DFT results

Crystal; Symmetry; System; Functional; Remark; Result
Mg5Ni9P7; P-6; -; r2SCAN meta-GGA; metallic, and in good metals electrons carry most of the heat; "Pugh's ductility index (B/G) 2.33; longitudinal sound velocity vL 6.51 km s⁻¹; transverse sound velocity 3.40 km s⁻¹; Debye-averaged speed of sound 3.81 km s⁻¹; Debye temperature 485 K; lower limit of lattice thermal conductivity 1.4 W/(m K)"
Sr2MgBiSb; Cmc21; electrons; HSE06 + spin-orbit coupling; -; "Seebeck coefficient (1e+18 cm⁻³ doping, 300 K) -376 uV/K; Seebeck coefficient (1e+19 cm⁻³ doping, 300 K) -187 uV/K; Seebeck coefficient (1e+20 cm⁻³ doping, 300 K) -56 uV/K"
ZrRuAl2; F-43m; -; DFT (PBEsol); -; average volume per atom 15.7 A^3/atom
Ba2Au3; Cmcm; (021) facet, outermost layer BaAu, subsurface Au; r2SCAN meta-GGA; -; work function φ 2.73 eV
TiTaVRh; P4mm; -; r2SCAN meta-GGA; -; "ωp 3.36 eV; rms Fermi velocity ⟨v_F²⟩^(1/2) 3.65 ×10⁵ m/s; electrical resistivity times electron MFP 17.0 ×10⁻¹⁶ Ω m²; minimum plasma energy ħω_p 2.11 eV; largest principal value of ωp 3.83 eV; figure of merit ρλ along the optimal transport axis 13.2 ×10⁻¹⁶ Ω m²"
Sr3CdO4; Pm-3m; -; HSE06 hybrid DFT; -; calculated direct band gap 2.17 eV
ZnAgAl2; P4/mmm; -; DFT (PBEsol); without LO-TO splitting; maximum zone-center phonon frequency (no LO-TO splitting) 231 cm⁻¹
zinc telluride (ZnTe); -; P interstitial migration, q = +1; HSE06 hybrid DFT; -; 3D migration energy barrier Em 0.86 eV
Ba2Ir2In3; C2/m; -; r2SCAN meta-GGA; -; "ωp 2.79 eV; rms Fermi velocity ⟨v_F²⟩^(1/2) 4.42 ×10⁵ m/s; electrical resistivity times electron MFP 29.6 ×10⁻¹⁶ Ω m²; minimum plasma energy ħω_p 2.22 eV; largest principal value of ωp 3.36 eV; figure of merit ρλ along the optimal transport axis 21.6 ×10⁻¹⁶ Ω m²"
stannite Ag2CdGeSe4; -; (100) facet, 11.7-Å-thick slab; HISS+SOC; -; VBM depth below vacuum 6.74 eV
Sc2CoCu; P4/mmm; -; r2SCAN meta-GGA; -; max. atomic-sphere spin moment ms 1.32 Bohr magnetons
Ba2CdSbP; P21/m; -; r2SCAN+rVV10 shifted to the HSE06 gap; -; "n at 589 nm along the indicatrix axis 52° from the crystallographic c axis 3.60; refractive index at 589 nm in a direction 37° from the a axis 3.79; refractive index nb at 589 nm 4.29"